DFT results

PBEsol run on BiLaK2Se4 [P2/m] finished: unit cell volume (Z = 1) = 244.9 Å³
MACE-MPA-0 (machine-learned potential) run on Ta3W3Ti2 [Immm] finished: unit cell volume (Z = 2) = 271.4 Å³
r2SCAN+rVV10 run on V3F8 [P2/m] finished: volume of the conventional unit cell (11 atoms) = 135.1 Å³
r2SCAN run on CuPtPdMg [Pmmm] finished: unit-cell volume = 57.16 Å³, number of atoms in the cell = 4
r2SCAN run on W3Mo [Pm-3n] finished: volume of the unit cell = 129.1 Å³, number of formula units Z = 2
MEAM (force field) run on FeMnNi2 [P4/mmm] (remark: doubtful: it relaxed to a cell whose proportions differ from the given one's by over 8%) finished: cell volume V = 46.37 Å³, number of atoms in the cell = 4
r2SCAN run on Eu2GeRuO8 [P1] finished: cell volume V (Z = 1) = 150.8 Å³
r2SCAN run on CdZn2Se2Te [Cmc2_1] finished: conventional cell volume (24 atoms) = 634.5 Å³
r2SCAN run on Ga2TlClF6 [Cm] finished: unit cell volume = 611.6 Å³, number of formula units Z = 4, volume per atom = 15.29 Å³
r2SCAN run on Ca6Al7O16 [I-43d] finished: volume of the conventional unit cell (116 atoms) = 1726 Å³
PBEsol run on Cs2SeCl2Br4 [I4/mmm] finished: unit cell volume = 586.1 Å³, number of atoms in the cell = 18
PBE0 run on AuSrF [P4/nmm] finished: cell volume V (6 atoms) = 126.9 Å³